Ti<sub>2</sub>TaB<sub>6</sub> in #191 was studied in MACE-MPA-0 (machine-learned potential), where its lowest zone-center optical phonon frequency (negative if imaginary) equals 209.4 1/cm.

PdSe6Br2 in P-1 was studied in r2SCAN+rVV10 shifted to the HSE06 gap, where its calculated absorption threshold measured from the band-gap energy equals 0.38 eV, its threshold energy for direct absorption of 10 per micrometer equals 2.55 eV, its α<sub>direct</sub> at λ = 589 nm equals 3.3 per μm and its photovoltaic efficiency limit of a 0.5 μm film from direct optical transitions equals 20.3 %.

BGaAlP<sub>3</sub> in #156 was studied in PBEsol, where its lowest zone-center optical phonon frequency (negative if imaginary) equals 82.82 1/cm.

Within HSE06+SOC, CB electrons in diamond cubic silicon is found to have a Seebeck coefficient at 900 K and a carrier concentration of 1e+18 cm⁻³ of -647 μV/K, a Seebeck coefficient at 900 K and a carrier concentration of 1e+19 cm⁻³ of -467 μV/K, a Seebeck coefficient at 900 K and a carrier concentration of 1e+20 cm⁻³ of -275 μV/K and a Seebeck coefficient at 900 K and a carrier concentration of 1e+21 cm⁻³ of -120 μV/K.

Ca<sub>3</sub>ScIn<sub>4</sub> in #123 was studied in r2SCAN, where its enthalpy of formation equals -0.56 eV atom⁻¹.

A Li substitutional on Mg in normal spinel magnesium aluminate was studied in DD-RSH-CAM (remark: further charges may be stable), where its PL band width W(300 K) for electron capture by the 0 state equals 0.94 eV.

Within r2SCAN, the (10-11) surface plane of Zr<sub>10</sub>Ga<sub>6</sub>N in #162 (Ga (out of ZrGa) termination above Zr, Zr (out of ZrGa) and ZrGa) is found to have a direction-averaged surface stress (tensile positive) of 1.1 N/m.

Tm<sub>4</sub>Co<sub>2</sub>Cd<sub>3</sub> in #10 was studied in r2SCAN, where its density equals 9.61 g/cc, its signed distance to the hull of all other phases (positive above) equals 19 meV atom⁻¹ and its N(E<sub>F</sub>) equals 0.55 per eV per atom.

Within r2SCAN+rVV10, ScSn3Bi5 in Pm is found to have a total magnetic moment per atom of 0.00 μ_B/atom.

RbKPtC<sub>2</sub> in #156 was studied in mBEEF, where its atomic volume equals 25.6 Å³ per atom.

Within r2SCAN, Hf<sub>3</sub>FeC in #63 is found to have an average Bader charge of Hf of 1.33 e, an average Bader charge of Fe of -1.75 e and an average Bader charge of C of -2.24 e.

Within r2SCAN, GdSc<sub>3</sub>(BO<sub>3</sub>)<sub>4</sub> in #2 is found to have a m<sub>e</sub>* of 2.20 m_0.